Computed values

[PBE0] YSbO3 (R3m): computed band gap = 5.5 eV
[hybrid DFT (HSE06)] Na2LiAs (P63/mmc): computed band gap = 1.1 eV
[sX-LDA] VS2 (vanadium disulfide) (Pa-3), ferromagnetic alignment: computed band gap = 2.3 eV
[HSE06+D3] AuCOBr (Pmmn): computed band gap = 4.1 eV
[N12-SX] LiICl2 (P63/mmc), at a pressure of 2 GPa: computed band gap = 1.8 eV
[GW (G0W0 from HSE06)] Ca2HgZnS4 (R3m): computed band gap = 2.4 eV
[r²SCAN+rVV10] ordered WSe0.75Te1.25 (Cm): computed band gap = 0.9 eV
[r²SCAN+rVV10] Sr8Ag2N (C2/m): computed band gap = 0.0 eV
[hybrid DFT (HSE06)] Li6Zr2O7 (C2/c): computed band gap = 5.7 eV
[hybrid DFT (HSE06)] Ac2H4Te (R-3m): computed band gap = 3.1 eV
[GW (G0W0 from r²SCAN)] CuIrS2 (P21/m): computed band gap = 1.6 eV
[an optimally tuned hybrid with spin-orbit coupling] Cd2GeI6 (R-3m): computed band gap = 3.1 eV
[DFT (r2SCAN)] BiPt2Te3 (P-3m1): computed band gap = 0.0 eV
[r²SCAN+rVV10] Sc2CBr2 (R-3m): computed band gap = 1.0 eV
[hybrid DFT (HSE06)] Li2Si2O5·10H2O (C2): computed band gap = 6.9 eV
[GW (G0W0 from r²SCAN)] Ca4As2S (I-42d): computed band gap = 3.0 eV
[DFT (r2SCAN)] SrIrIn5 (P4/mmm): computed band gap = 0.0 eV
[DFT (r2SCAN)] Mg2TiIr2 (P-3m1): computed band gap = 0.0 eV
[G0W0 with spin-orbit coupling] Nb2TeSe3I4 (Pc): computed band gap = 1.6 eV
[r²SCANh] ZnBe2N2 (I4/mmm): computed band gap = 2.9 eV
[DFT (r2SCAN)] Y2NiIn8 (P4/mmm): computed band gap = 0.0 eV
[hybrid DFT (HSE06)] Cs2ReClF5 (I4mm): computed band gap = 3.9 eV
[DFT (r2SCAN)] ordered In0.5Al0.25Ga0.25Se (C2), lattice parameters set to In2AlGaS4 values (remark: doubtful: so small a gap may close between the k-points): computed band gap = 0.0 eV
[hybrid DFT (HSE06)] Tl31Bi(P2O7)8 (P1): computed band gap = 1.6 eV